DFT results

At the DFT-r2SCAN level, Mg4Au2In [R-3m] shows a cell volume (hexagonal axes) of 424.9 Å³ and a number of atoms in the cell of 21.
At the r²SCAN+U level, TiGeO2 [Pmm2] shows a cell volume of 228.3 Å³, a number of atoms in the cell of 16 and a volume per atom of 14.27 Å³.
According to DFT-r2SCAN, Ca2NH [Fd-3m, cubic] has a cell volume of 1018 Å³ and a number of atoms in the cell of 64.
At the DFT (LDA) level, InS [P6_3/mmc, hexagonal] shows a cell volume of 201.4 Å³ and a number of atoms in the cell of 8.
At the PET-OMat-S (machine-learned potential) level, Co2AlSiGe [Cm, monoclinic] shows a cell volume (10 atoms) of 130.6 Å³.
At the SevenNet-0+D3(BJ) (machine-learned potential) level, Sb2O3 [Pccn] shows a cell volume (Z = 4) of 323.4 Å³ and a volume per atom of 16.17 Å³.
According to DFT-r2SCAN, Na2CaP2O7 [P-1, triclinic] has a cell volume (Z = 2) of 315.1 Å³.
At the DFT (LDA) level, CdSn5S6 [Cmm2, orthorhombic] shows a cell volume of 555.6 Å³, a number of atoms in the cell of 24 and a volume per atom of 23.15 Å³.
According to PBE0, filled skutterudite EuRu4Sb12 has a cell volume of 799.3 Å³ and a number of atoms in the cell of 34.
At the DFT-r2SCAN level, BaMg2SeS2 [Immm] shows a cell volume of 290.2 Å³ and a number of atoms in the cell of 12.
At the DFT-PBEsol level, FeCoPtNi [Pmmm] shows a cell volume of 47.64 Å³, a number of formula units Z of 1 and a volume per atom of 11.91 Å³.
According to r²SCAN+rVV10, La3ZnN [R-3c, rhombohedral] has a cell volume (hexagonal axes, 30 atoms) of 765.0 Å³.
According to vdW-DF-cx, AgNiAsCl [R3m, rhombohedral] has a cell volume (hexagonal axes) of 213.0 Å³ and a number of atoms in the cell of 12.
According to DFT-PBEsol, A15 V3Si [Pm-3n] has a cell volume (Z = 2) of 101.5 Å³.
At the DFT-PBEsol level, ordered Mg0.25Cd0.75S [P-43m, cubic] shows a cell volume (8 atoms) of 193.1 Å³.
According to DFT-r2SCAN, V3Co5 [Cmmm, orthorhombic] has a cell volume of 187.7 Å³, a number of atoms in the cell of 16 and a volume per atom of 11.73 Å³.
At the r²SCAN+U+rVV10 level, TlPbMn2SeBr5 [Amm2, orthorhombic] shows a cell volume (Z = 2) of 554.0 Å³.
At the PBE+U level, Li2Co2O3 [P4_32_12, tetragonal] shows a cell volume of 295.7 Å³ and a number of atoms in the cell of 28.
According to DFT-r2SCAN, Ba2ZnO3 [Immm, orthorhombic] has a cell volume of 210.9 Å³ and a number of formula units Z of 2.
At the PBE+U level, CaCr2SiO6 [C2, monoclinic] shows a cell volume of 476.0 Å³, a number of formula units Z of 4 and a volume per atom of 11.90 Å³.
According to DFT-HSE06, SrPdMnSiGe [C2, monoclinic] (remark: doubtful) has a cell volume (10 atoms) of 196.3 Å³.
According to MACE-MPA-0 (machine-learned potential), SbSO [I4/mmm, tetragonal] has a cell volume of 211.1 Å³, a number of formula units Z of 4 and a volume per atom of 17.59 Å³.
At the DFT-r2SCAN level, Mg6PdZn [I4/mmm, tetragonal] shows a cell volume (16 atoms) of 308.5 Å³ and a volume per atom of 19.28 Å³.
According to DFT (LDA), MnPt2Sb [I4/mmm] has a cell volume (Z = 2) of 124.8 Å³.